DFT results

Within r2SCAN meta-GGA, Fe1 Mn1 Mo1 [Imma, #74] is found to have a zz component of the Mo electric-field-gradient tensor in its principal axis system of -2.30 ×10²¹ V/m², an electric field gradient asymmetry η at the molybdenum nucleus of 0.54, an absolute value of eQV_zz/h at the molybdenum nucleus of 1.22 MHz, a highest nuclear quadrupole resonance frequency of molybdenum of 0.349 MHz, a zz component of the Mn electric-field-gradient tensor in its principal axis system of 2.47 ×10²¹ V/m² and an electric field gradient asymmetry η at the manganese nucleus of 0.71.